Simulation summary

HSE06 run on Tb2NiMnO6 (P21/c) (remark: 4f levels left out) finished: theoretical Eg = 3.04 eV
r²SCAN run on Ag6 Cu1 Pd2 (C2/m) finished: unscreened Drude plasma energy = 7.17 eV, lowest bare plasma energy over all polarisations = 7.09 eV, −Re(ε)/Im(ε) at a wavelength of 633 nm = 0.88, solar absorptivity of the opaque material = 27 %, luminous transmittance of a 10 nm thick film = 36 %, width of the hyperbolic frequency range = 0.00 eV
r²SCAN run on V5Se4 (C2/m) (remark: may be too low, without LO-TO splitting) finished: phonon cutoff frequency = 320 cm-1
r2SCAN+U run on Co1 O6 Ta1 W1 (P4_2nm) finished: hole eff. mass (ab plane) = 5.0 m_0
r2SCAN+U run on Fe3 O12 P3 Sr1 (Imma) finished: Sr rms displacement from equilibrium along a, ⟨u_a²⟩^(1/2), at 298 K = 0.096 Å, rms displacement of Sr along the b axis at 298 K = 0.105 Å, root mean square atomic displacement (Sr, ∥ c, 298 K) = 0.075 Å, Fe rms displacement from equilibrium along a, ⟨u_a²⟩^(1/2), at 298 K = 0.071 Å, rms displacement of Fe along the b axis at 298 K = 0.072 Å, root mean square atomic displacement (Fe, ∥ c, 298 K) = 0.079 Å
PBEsol run on YScCS (R3m), N substituting for C, 1 in 13 finished: substitution energy = -3.04 eV
r²SCAN run on MgMnHfSe4 (Imma), at 300 K finished: phonon thermal conductivity in the a direction inside one 100 nm grain = 1.2 W/(m·K), b-axis lattice thermal conductivity of a single 100 nm grain = 1.8 W/(m·K), c-axis lattice thermal conductivity of a single 100 nm grain = 1.1 W/(m·K)
PBEsol run on ordered Hf0.5Zr0.5Mo2 (F-43m) finished: heat of formation = -0.15 eV per atom
r²SCAN run on Al2 Au1 Pt1 Ti2 (P-6m2) finished: avg. Bader charge (Ti) = 1.33 e, avg. Bader charge (Pt) = -3.21 e, avg. Bader charge (Au) = -2.77 e, avg. Bader charge (Al) = 1.65 e
PBEsol run on In1 Sn1 Te1, 2D slab finished: CBM depth below vacuum = 4.47 eV
EAM (force field) run on Ag2 Co2 Ni1 (I4mm) finished: elastic tensor component C44 = 68.87 GPa, Poisson's ratio νH in the Hill approximation = 0.367, aggregate compressional wave velocity VP = 4.262 km/s, transverse wave speed cT in a polycrystalline solid = 1.950 km/s, Debye temperature ΘD from the average sound velocity = 273.5 K
r2SCAN+U run on Cl1 Fe1 Li1 Mo1 O4 (P2_1/m) finished: n(Fe 3d) per atom summed over filled states = 6.1, band center ε_3d − E_VBM of occupied Fe states = -3.37 eV, n(Mo 4d) per atom summed over filled states = 3.4, band center ε_4d − E_VBM of occupied Mo states = -5.50 eV, n(O 2p) per atom summed over filled states = 4.9, band center ε_2p − E_VBM of occupied O states = -3.96 eV
r2SCAN+rVV10 run on Fm-3m NbN(100) on P-4m2 AlInP2(100) [zincblende (110)] finished: shortest interatomic distance across the interface = 1.89 Å, interfacial dipole energy = -1.48 eV
r2SCAN+rVV10 run on MgSnAs2 (P-4m2) finished: compression modulus = 56 GPa
PBEsol run on Mo1 S2 Se2 Ta1, N_S center (next to 2 Mo and 1 Ta) in a sheet, 1 in 12 (remark: doubtful: the cell isn't fully relaxed) finished: substitution energy = 1.56 eV
HSE06 run on Cu1 Hg2 In1 S4 (Pmn2_1), In_Cu center (remark: further charges may be stable) finished: trap level Et − Ev (+2/+1) = 0.71 eV, trap depth Ec − Et (+2/+1) = 0.01 eV, trap level Et − Ev (+1/0) = 0.72 eV, trap depth Ec − Et (+1/0) = 0.00 eV
r2SCAN with HSE06 band edges run on O7 Pb1 Ti3 (P2_1/m), Ti_Pb center, in the growth that favours it most (remark: further charges may be stable) finished: ΔEf(q = +2) with the Fermi energy at the VBM = -3.18 eV, ΔEf(q = +1) with the Fermi energy at the VBM = -0.32 eV
r2SCAN+rVV10 run on C16H16N2O2S2 (C2/c) finished: O-site Vzz = -11.7 ×10²¹ V/m², O-site field-gradient asymmetry parameter = 0.47, magnitude of the O quadrupole coupling constant = 7.25 MHz, highest-frequency O NQR line = 2.09 MHz, N-site Vzz = -9.79 ×10²¹ V/m², N-site field-gradient asymmetry parameter = 0.02
r²SCAN run on face-centered cubic Rb finished: average Bader volume per Rb atom = 92.5 Å3
r²SCAN run on Cu1 Mg2 Si1 (Amm2) finished: ⟨ε2^inter⟩ (800–2500 nm) = 18
r²SCAN run on Hf1 Ta1 Tc2 (Fm-3m) finished: shear elastic modulus = 104 GPa, Young's modulus E = 271 GPa
r²SCAN run on wurtzite GaN (P63mc), Li on Ga's site next to Mn on Ga's site finished: association energy for (Li_Ga–Mn_Ga)^+1 from Li_Ga^0 + Mn_Ga^+1 (positive = bound) = 1.47 eV, association energy for (Li_Ga–Mn_Ga)^0 from Li_Ga^-1 + Mn_Ga^+1 (positive = bound) = 1.75 eV, association energy for (Li_Ga–Mn_Ga)^-1 from Li_Ga^-1 + Mn_Ga^0 (positive = bound) = 1.36 eV, association energy for (Li_Ga–Mn_Ga)^-2 from Li_Ga^-2 + Mn_Ga^0 (positive = bound) = 0.35 eV, association energy for (Li_Ga–Mn_Ga)^-3 from Li_Ga^-2 + Mn_Ga^-1 (positive = bound) = -0.92 eV
r²SCAN run on LiCuCdGeS4 (I-4) finished: mass density = 3.85 g cm⁻³, energy above the convex hull of competing phases = 5 meV/atom, atomization energy per atom = 3.54 eV per atom
r2SCAN+rVV10 run on Pt1 S8 Ti3 (R-3m) finished: pressure derivative of the band gap = -62.8 meV/GPa, theoretical bandgap volume deformation potential αV = 1.94 eV, theoretical volume deformation potential of the minimum direct band gap = 1.94 eV, bulk modulus of elasticity = 30.8 GPa
r2SCAN+SOC run on smirnite (Bi2O2(TeO3)), holes finished: Seebeck coefficient (1e+18 cm⁻³ doping, 300 K) = 569 μV K⁻¹, Seebeck coefficient (1e+19 cm⁻³ doping, 300 K) = 372 μV K⁻¹, Seebeck coefficient (1e+20 cm⁻³ doping, 300 K) = 185 μV K⁻¹, Seebeck coefficient (1e+21 cm⁻³ doping, 300 K) = 34 μV K⁻¹
r2SCAN+rVV10 run on C18H14N4O3 (P-1) finished: n(N 2p) per atom summed over filled states = 3.1, band center ε_2p − E_VBM of occupied N states = -4.66 eV
r2SCAN+rVV10 run on TlMnPuSe3 (Cmcm) finished: electron band mass = 9.30 m_0
r²SCAN run on Al7 Zn1 (Fm-3m) finished: reflectance dip wavelength = 700 nm, reflectance at the dip = 77 %
r²SCAN run on WC-type MoN (P-6m2), at 600 K finished: cubic anharmonicity of the forces at classical thermal amplitudes as a percentage of the harmonic term = 25, percentage contribution of four-phonon processes to the scattering of heat-carrying phonons = 4, coherences' conductivity κC as a percentage of total lattice thermal conductivity = 3
r2SCAN+rVV10 run on TaN(10-11) [P-62m]/CaZrO3(100) [Pnma] stack (remark: this method failed a lab check: work of separation) finished: ideal work of separation = 2.21 J m-2
r²SCAN run on Mo1 N7 Ti5 Zr1 (R3m) (remark: doubtful: it includes the strain energy of another functional's geometry) finished: heat of formation = -1.70 eV per atom
GFN1-xTB (tight binding) run on ordered W0.5Mo0.5S2 (P-6m2) (remark: doubtful: it relaxed to a cell whose proportions differ from the given one's by over 8%) finished: Hill shear modulus = 31.01 GPa, Young's modulus E in the Hill approximation = 79.25 GPa, elastic tensor component C11 = 177.5 GPa, elastic tensor component C12 = 40.66 GPa, elastic tensor component C13 = 13.66 GPa